Calculated properties

Q: What does r2SCAN give for CaPd4CuGa2 (space group R-3m)?
A: The density of states at the Fermi level is 0.45 per eV per atom.

Q: What does r²SCAN with HSE06 band edges give for the point defect V_O in Ba2Sc2(B2O5)(BO3)2 (space group C2/c, No. 15) (at (0.01, 0.22, 1.0), Wyckoff 8f) (remark: further charges may be stable)?
A: The ε(2+/0) − E_v is 3.52 eV and the E_c − ε(2+/0) is 1.80 eV.

Q: What does r2SCAN give for Ce2Ru3Ir3B4 (space group P6/mmm)?
A: The highest magnetic moment on any atom is 0.63 μB, the magnetic polarization J is 0.10 T, the Fermi-level spin polarization magnitude is 59 % and the energy of the lowest non-ferromagnetic order relative to the ferromagnetic state is 5 meV per magnetic atom.

Q: What does r²SCAN with HSE06 band edges give for ScAg on 6H-SiC(0001) (remark: this method failed its lab check)?
A: The n-type SBH is 1.21 eV and the p-type SBH is 1.70 eV.

Q: What does r²SCAN+rVV10 give for Au2SeBr3 (space group P-1, No. 2)?
A: The nearest-neighbour Au–Se distance is 2.40 Å and the nearest-neighbour Au–Br distance is 2.43 Å.

Q: What does r2SCAN give for La2Mg4NiPt (space group Amm2)?
A: The density of states at the Fermi level with spin-orbit coupling is 0.54 per eV per atom and the cohesive energy with SOC is 3.50 eV per atom.

Q: What does PBEsol give for TaSe2F (space group Imma) (remark: without LO-TO splitting)?
A: The highest phonon wavenumber at q = 0 (without LO–TO splitting) is 390 cm⁻¹.

Task: estimate the r²SCAN+rVV10 result for GaNb4Te8 (space group R3m, No. 160).
Answer: Pugh's ductility index (B/G) 2.16, longitudinal sound velocity 3.80 km s⁻¹, transverse sound velocity 2.03 km s⁻¹, mean acoustic wave velocity 2.27 km s⁻¹, Debye temperature 225 K and κ_min 0.49 W/m-K

Q: What does r2SCAN give for Sc6GaP2S3 (space group C2/m, No. 12)?
A: The reflectance (λ = 450 nm) is 32 %, the reflectance (λ = 550 nm) is 37 %, the reflectance (λ = 633 nm) is 39 % and the reflectance (λ = 650 nm) is 40 %.

Task: estimate the r²SCAN+rVV10 result for Tl2CeCl6 (space group P21/c).
Answer: energy separation between the two highest valence bands 0.00 eV

Q: What does r2SCAN give for MgGaAlO4 (space group P4_122, No. 91) (for T = 300 K)?
A: The frequency below which phonons contribute 50% of κ_L is 99 cm⁻¹ and the frequency below which phonons contribute 90% of κ_L is 241 cm⁻¹.

Task: estimate the r²SCAN + SOC result for C17H15NO3 (space group P-1, No. 2).
Answer: spin-splitting energy ΔE (VB) 0.00 meV, valence-band spin-splitting strength α_v 0.00 eV Å, SOC-induced conduction-band spin splitting 0.00 meV and spin-splitting coefficient α_CB 0.00 eV Å

Task: estimate the Meep, on r²SCAN result for Sc2Os5B4 (space group Pbam, No. 55).
Answer: wire grid polarizer contrast ratio at 365 nm 50.6 dB and WGP transmittance at 365 nm 57 %

Q: What does HSE06 give for In4S4TeSe (space group Imm2)?
A: The theoretical minimum direct band gap is 2.473 eV.

Q: What does r²SCAN+D3(BJ) give for ordered AlBr1.5I1.5 (space group P-6, No. 174) (pressure: 3 GPa)?
A: The theoretical energy gap is 2.8 eV.

Q: What does r²SCAN+rVV10 give for Tl2AgI3 (space group R-3)?
A: The formation energy relative to the convex hull is 0.0 meV atom⁻¹, the cohesive energy E_c is 2.63 eV per atom, the ρ_calc is 7.23 g/cc and the E_form (SOC) is -0.528 eV per atom.

Task: estimate the r²SCAN+rVV10 result for Gd3SiI3 (space group I4_132, No. 214).
Answer: formation energy -1.3 eV per atom

Q: What does WC give for V2MoCr (space group F-43m) (+3% biaxial strain in the (001) plane)?
A: The electronic density of states near the Fermi level (within about 0.2 eV) is 0.928 states/eV per atom and the Fermi velocity averaged over the Fermi surface is 4.630 10⁵ m/s.

Q: What does r2SCAN give for K3Sr2IrO6 (space group C2/m)?
A: The VB1–VB2 splitting in the spin channel of the VBM is 0.30 eV.

Q: What does r2SCAN give for LiAg3Ir2O6 (space group C2/m, No. 12)?
A: The magnetic polarization J is 0.15 T and the spin polarization P at the Fermi energy is -100 %.

Q: What does r2SCAN give for LiScHf4Zr15O39 (space group P1, No. 1)?
A: The theoretical energy gap is 1.6 eV.

Q: What does HSE06 give for W dopant on the interfacial Ti site of the TiSi(101)/Si(001) contact (2D concentration of 1.69×10¹⁴ atoms per cm²) (remark: an idealized interface; the same calculation in r2SCAN failed its lab check)?
A: The interface segregation energy with respect to a bulk-like site in TiSi is -0.13 eV and the dopant-induced shift of the electron Schottky barrier is -0.10 eV.

Task: estimate the r2SCAN result for Ni4FeS4 (space group P4mm).
Answer: highest magnetic moment on any atom 3.02 μB, magnetic polarization J 0.00 T, Fermi-level spin polarization magnitude 0.00 % and energy of the lowest non-ferromagnetic order relative to the ferromagnetic state -11 meV per magnetic atom

Q: What does r²SCAN with HSE06 band edges give for Na4AgF5 (space group Immm) (remark: only lower bounds)?
A: The n-type doping limit (E_CBM − E_F) is 2.44 eV.